Calculated properties

## LiNi2SbO6 (space group R3), double counting: following, kelvin: 600
PBEsol+DMFT at 600 K results
magnetic-ion contribution to the states at the poorer edge of the DMFT gap (0 if there is no gap or a wide band sets it): 2 %

## Li2CoSiO4 (space group Pc), double counting: following, kelvin: 600
PBEsol+DMFT at 600 K results
magnetic-ion contribution to the states at the poorer edge of the DMFT gap (0 if there is no gap or a wide band sets it): 86 %
site-averaged persistent magnetic moment μ_Co in DMFT: 2.9 μB

## ThMn2Si2 (space group I4/mmm)
PBEsol+DMFT at 600 K with a fixed double counting results
magnetic-ion contribution to the states at the poorer edge of the DMFT gap (0 if there is no gap or a wide band sets it): 0.0 %
site-averaged persistent magnetic moment μ_Mn in DMFT: 2.6 μB

## Cs2LiMoCl6 (space group R-3), u: 5.0, double counting: following, kelvin: 600
PBEsol+DMFT at 600 K with U = 5 eV results
magnetic-ion contribution to the states at the poorer edge of the DMFT gap (0 if there is no gap or a wide band sets it): 80 %

## Ba3MnTc2O9 (space group R-3m), double counting: following, kelvin: 600
PBEsol+DMFT at 600 K results
magnetic-ion contribution to the states at the poorer edge of the DMFT gap (0 if there is no gap or a wide band sets it): 60 %

## CuFeO(PO4) (space group C2/c), double counting: following, kelvin: 600
PBEsol+DMFT at 600 K results
magnetic-ion contribution to the states at the poorer edge of the DMFT gap (0 if there is no gap or a wide band sets it): 6 %

## Sr2CoNCl2 (space group Immm), double counting: following, kelvin: 600
PBEsol+DMFT at 600 K results
magnetic-ion contribution to the states at the poorer edge of the DMFT gap (0 if there is no gap or a wide band sets it): 0.0 %

## Tl-2201 (Tl2Ba2CuO6) (space group I4/mmm), double counting: following, kelvin: 600
PBEsol+DMFT at 600 K results
magnetic-ion contribution to the states at the poorer edge of the DMFT gap (0 if there is no gap or a wide band sets it): 0.0 %

## KFe2P2 (space group I4/mmm), double counting: fixed, kelvin: 600
PBEsol+DMFT at 600 K with a fixed double counting results
magnetic-ion contribution to the states at the poorer edge of the DMFT gap (0 if there is no gap or a wide band sets it): 0.0 %

## Sc6Co6Ni16Al (space group Fm-3m), double counting: fixed, kelvin: 600
PBEsol+DMFT at 600 K with a fixed double counting results
magnetic-ion contribution to the states at the poorer edge of the DMFT gap (0 if there is no gap or a wide band sets it): 0.0 %

## cubic KMnCl3
PBEsol+DMFT at 600 K results
magnetic-ion contribution to the states at the poorer edge of the DMFT gap (0 if there is no gap or a wide band sets it): 32 %
site-averaged persistent magnetic moment μ_Mn in DMFT: 4.8 μB

## TiFeCo2 (space group Fm-3m), double counting: fixed, kelvin: 600
PBEsol+DMFT at 600 K with a fixed double counting results
magnetic-ion contribution to the states at the poorer edge of the DMFT gap (0 if there is no gap or a wide band sets it): 0.0 %

## YFe4Ge2 (space group Pnnm), double counting: fixed, kelvin: 600
PBEsol+DMFT at 600 K with a fixed double counting results
magnetic-ion contribution to the states at the poorer edge of the DMFT gap (0 if there is no gap or a wide band sets it): 0.0 %
site-averaged persistent magnetic moment μ_Fe in DMFT: 1.5 μB

## Ba2VWO6 (space group Fm-3m), double counting: following, kelvin: 600
PBEsol+DMFT at 600 K results
magnetic-ion contribution to the states at the poorer edge of the DMFT gap (0 if there is no gap or a wide band sets it): 6 %

## NiCoS4 (space group P2/m), double counting: fixed, kelvin: 600
PBEsol+DMFT at 600 K with a fixed double counting results
magnetic-ion contribution to the states at the poorer edge of the DMFT gap (0 if there is no gap or a wide band sets it): 0.0 %

## CaAcV2O6 (space group Pmn2_1)
PBEsol+DMFT at 600 K results
magnetic-ion contribution to the states at the poorer edge of the DMFT gap (0 if there is no gap or a wide band sets it): 0.0 %

## MgFe4Al8 (space group I4/mmm), u: 6.6, double counting: fixed, kelvin: 600
PBEsol+DMFT at 600 K with U = 6.6 eV and a fixed double counting results
magnetic-ion contribution to the states at the poorer edge of the DMFT gap (0 if there is no gap or a wide band sets it): 0.0 %

## Ca2MnSbO6 (space group P21/m)
PBEsol+DMFT at 600 K results
magnetic-ion contribution to the states at the poorer edge of the DMFT gap (0 if there is no gap or a wide band sets it): 62 %
site-averaged persistent magnetic moment μ_Mn in DMFT: 3.9 μB

## CoPd2Se2 (space group Ibam)
PBEsol+DMFT at 600 K with a fixed double counting results
magnetic-ion contribution to the states at the poorer edge of the DMFT gap (0 if there is no gap or a wide band sets it): 0.0 %

## TaMnBe (space group Cmcm), double counting: fixed, kelvin: 600
PBEsol+DMFT at 600 K with a fixed double counting results
magnetic-ion contribution to the states at the poorer edge of the DMFT gap (0 if there is no gap or a wide band sets it): 0.0 %
site-averaged persistent magnetic moment μ_Mn in DMFT: 0.4 μB

## RaVHO2 (space group Cmcm), double counting: following, kelvin: 600
PBEsol+DMFT at 600 K results
magnetic-ion contribution to the states at the poorer edge of the DMFT gap (0 if there is no gap or a wide band sets it): 0.0 %

## CoZn3 (space group Pm-3m), double counting: fixed, kelvin: 600
PBEsol+DMFT at 600 K with a fixed double counting results
magnetic-ion contribution to the states at the poorer edge of the DMFT gap (0 if there is no gap or a wide band sets it): 0.0 %

## MgMn3Te4 (space group Fdd2), double counting: following, kelvin: 600
PBEsol+DMFT at 600 K results
magnetic-ion contribution to the states at the poorer edge of the DMFT gap (0 if there is no gap or a wide band sets it): 0.0 %

## CoFeS4 (space group P2_1/c), double counting: fixed, kelvin: 600
PBEsol+DMFT at 600 K with a fixed double counting results
magnetic-ion contribution to the states at the poorer edge of the DMFT gap (0 if there is no gap or a wide band sets it): 0.0 %

## Hg2Pd3VSe6 (space group P-3m1), double counting: fixed, kelvin: 600
PBEsol+DMFT at 600 K with a fixed double counting results
magnetic-ion contribution to the states at the poorer edge of the DMFT gap (0 if there is no gap or a wide band sets it): 0.0 %

## Co7Ni (space group Im-3m), double counting: fixed, kelvin: 600
PBEsol+DMFT at 600 K with a fixed double counting results
magnetic-ion contribution to the states at the poorer edge of the DMFT gap (0 if there is no gap or a wide band sets it): 0.0 %
site-averaged persistent magnetic moment μ_Co in DMFT: 1.2 μB

## TlMnO(OH)3 (space group C2), double counting: following, kelvin: 600
PBEsol+DMFT at 600 K results
magnetic-ion contribution to the states at the poorer edge of the DMFT gap (0 if there is no gap or a wide band sets it): 36 %

## CoV2O4 (space group Fd-3m), double counting: fixed, kelvin: 600
PBEsol+DMFT at 600 K with a fixed double counting results
magnetic-ion contribution to the states at the poorer edge of the DMFT gap (0 if there is no gap or a wide band sets it): 0.0 %

## Mn2Au5 (space group C2/m)
PBEsol+DMFT at 600 K with a fixed double counting results
magnetic-ion contribution to the states at the poorer edge of the DMFT gap (0 if there is no gap or a wide band sets it): 0.0 %
site-averaged persistent magnetic moment μ_Mn in DMFT: 3.9 μB

## La2Co5 (space group R-3m), double counting: fixed, kelvin: 600
PBEsol+DMFT at 600 K with a fixed double counting results
magnetic-ion contribution to the states at the poorer edge of the DMFT gap (0 if there is no gap or a wide band sets it): 0.0 %

## Li5Rh3O8 (space group R-3m), double counting: following, kelvin: 600
PBEsol+DMFT at 600 K results
magnetic-ion contribution to the states at the poorer edge of the DMFT gap (0 if there is no gap or a wide band sets it): 0.0 %

## LuVGe (space group I4/mmm), double counting: fixed, kelvin: 600
PBEsol+DMFT at 600 K with a fixed double counting results
magnetic-ion contribution to the states at the poorer edge of the DMFT gap (0 if there is no gap or a wide band sets it): 0.0 %